{"formula": "Eu2MgSi2O7", "sg": "P-421m", "case": "Y substituting for Eu, 1 in 8", "xc": "r²SCAN", "ΔE_sub [eV]": 1.4}